DFT results

[LDA] Al4PAs3 (Pc, no. 7): unit cell volume = 347.4 Å³, number of formula units Z = 2